First-principles data

LiMnO(AsO4) (P-1, triclinic), calculated at 300 K
functional: r2SCAN+U
cubic-to-harmonic force ratio in percent at classical thermal displacements: 15
four-phonon share of heat-carrying phonon scattering in per cent: 11
coherences' conductivity κC as a percentage of total lattice thermal conductivity: 8

Y3Mg2Ru (Cmmm, orthorhombic)
functional: r2SCAN
interband imaginary permittivity ε″ at 0.5 eV: 83
interband imaginary permittivity ε″ at 0.75 eV: 41
interband imaginary permittivity ε″ at 1 eV: 21
interband imaginary permittivity ε″ at 1.25 eV: 18
interband imaginary permittivity ε″ at 1.5 eV: 20
interband imaginary permittivity ε″ at 2 eV: 20

Fm-3m LaSe(100) on R-3m KLaTe2(10-14)
functional: r2SCAN+rVV10
shortest interatomic distance across the interface: 3.23 Å
interface dipole: -0.69 eV

YZr2N3 (I4/mmm, tetragonal), biaxially strained by +1% in the (001) plane, cell otherwise fixed
functional: HSE06
lowest Γ-point phonon frequency excluding acoustic modes (imaginary reported as negative): 178.0 cm-1